Q: What does r2SCAN give for Ag1 Pt12 Sb3 in P4/mmm?
A: The energy above the ground-state hull is 66 meV atom⁻¹, the cohesive energy is 5.06 eV/atom, the density of states at the Fermi energy is 0.39 per eV per atom, the γ_bare is 14.7 mJ/(mol K²), the ρ_calc is 17.77 g/cm3 and the ΔHf (incl. SOC) is -0.104 eV/atom.

Task: estimate the r2SCAN result for In1 Mg3 Sn2 in C2/c.
Answer: energy above the ground-state hull 125 meV atom⁻¹, cohesive energy 2.41 eV/atom, density of states at the Fermi energy 0.32 per eV per atom, γ_bare 4.50 mJ/(mol K²), ρ_calc 4.87 g/cm3 and ΔHf (incl. SOC) -0.071 eV/atom

Task: estimate the r2SCAN result for Au1 Cu4 Pd7 in P-3m1.
Answer: energy above the ground-state hull 58 meV atom⁻¹, cohesive energy 4.02 eV/atom, density of states at the Fermi energy 0.69 per eV per atom, γ_bare 19.7 mJ/(mol K²), ρ_calc 11.67 g/cm3 and ΔHf (incl. SOC) -0.046 eV/atom

Q: What does r2SCAN give for Ga1 Pd3 Sn2 in Cmcm?
A: The energy above the ground-state hull is 53 meV atom⁻¹, the cohesive energy is 4.11 eV/atom, the density of states at the Fermi energy is 0.34 per eV per atom, the γ_bare is 4.86 mJ/(mol K²), the ρ_calc is 9.23 g/cm3 and the ΔHf (incl. SOC) is -0.496 eV/atom.

Task: estimate the r2SCAN result for amorphous Co75Ti14B11 alloy (remark: a learned potential made the glass).
Answer: S_vib(300 K) 3.30 k_B per atom and zero-point energy per atom 42.6 meV atom⁻¹

Q: What does PBEsol+DMFT give for Ta3Nb2Au in P4/mmm?
A: The electronic specific heat coefficient is 12.960 mJ/(mol K²).

Q: What does PET-OMAD-S (machine-learned potential) give for copper germanium sulphide (Cu2GeS3) in Imm2?
A: The lowest optical phonon frequency at Γ (imaginary shown as negative) is 68.62 1/cm, the isotropically averaged linear thermal expansion coefficient (TEC) at room temperature is 8.618 ppm/K, the mode-averaged Grüneisen parameter at room temperature is 1.018, the molar heat capacity at constant pressure and 300 K is 136.80 J/(mol K) and the entropy at 298.15 K is 187.86 J/(mol K).
Experimentally, Cu2GeS3 (Cc) has a standard entropy of 190.3 J/(mol K) (298 K, EMF). Experimentally, Cu2GeS3 (high-temperature cubic, F-43m) has a linear thermal expansion coefficient of 7.2 10⁻⁶/K (polycrystal). Experimentally, Cu2GeS3 (high-temperature, F-43m) has a heat capacity of 151 J/(mol K) (300 K).

Q: What does r2SCAN give for YAsS in P4/nmm?
A: The cohesive energy is 5.10 eV/atom, the density of states at the Fermi energy is 0.07 per eV per atom, the γ_bare is 0.48 mJ/(mol K²) and the ρ_calc is 5.25 g/cm3.

Q: What does r2SCAN give for Ag1 In2 La2 in C2/m?
A: The energy above the ground-state hull is 35 meV atom⁻¹, the cohesive energy is 3.66 eV/atom, the density of states at the Fermi energy is 0.76 per eV per atom, the γ_bare is 8.90 mJ/(mol K²) and the ρ_calc is 7.02 g/cm3.

Q: What does r2SCAN+rVV10 give for Ag2 Se1 Sn1 Te2 in Cmc2_1?
A: The entropy of lattice vibrations at 50 K is 70.2 J/(mol K), the entropy of lattice vibrations at 100 K is 140.4 J/(mol K), the entropy of lattice vibrations at 200 K is 232.2 J/(mol K), the entropy of lattice vibrations at 298 K is 289.2 J/(mol K), the entropy of lattice vibrations at 600 K is 392.4 J/(mol K) and the entropy of lattice vibrations at 1000 K is 468.6 J/(mol K).

Q: What does r2SCAN give for ordered MnFe2Ge0.5Si0.5 in P-4m2?
A: The energy above the ground-state hull is 73 meV atom⁻¹, the cohesive energy is 4.33 eV/atom, the density of states at the Fermi energy is 0.59 per eV per atom, the γ_bare is 5.56 mJ/(mol K²) and the ρ_calc is 7.51 g/cm3.

Task: estimate the r2SCAN result for Cu1 In1 Sc1 in P-62m.
Answer: energy above the ground-state hull 0.0 meV atom⁻¹, cohesive energy 3.87 eV/atom, density of states at the Fermi energy 0.33 per eV per atom, γ_bare 2.31 mJ/(mol K²) and ρ_calc 6.71 g/cm3

Q: What does PBEsol+DMFT give for Se1 Ti2 in P6_3/mmc (biaxial ε∥ = -3.6%, (0001) plane)?
A: The electronic specific heat coefficient is 4.533 mJ/(mol K²).

Task: estimate the r2SCAN result for Cr5 P3 U1 in P2_1/m.
Answer: energy above the ground-state hull 1 meV atom⁻¹, cohesive energy 4.24 eV/atom, density of states at the Fermi energy 0.46 per eV per atom, γ_bare 9.81 mJ/(mol K²), ρ_calc 7.62 g/cm3 and ΔHf (incl. SOC) -0.573 eV/atom

Task: estimate the r2SCAN+rVV10 result for Cr2 Pu1 Se6 Tl3 in C2/m.
Answer: energy above the ground-state hull 36 meV atom⁻¹, cohesive energy 3.78 eV/atom, density of states at the Fermi energy 0.08 per eV per atom, γ_bare 2.3 mJ/(mol K²), ρ_calc 7.93 g/cm3 and ΔHf (incl. SOC) -0.870 eV/atom

Q: What does r2SCAN give for Al1 Au2 Cu1 in Cm?
A: The energy above the ground-state hull is 21 meV atom⁻¹, the cohesive energy is 3.82 eV/atom, the density of states at the Fermi energy is 0.25 per eV per atom, the γ_bare is 2.36 mJ/(mol K²), the ρ_calc is 13.23 g/cm3 and the ΔHf (incl. SOC) is -0.256 eV/atom.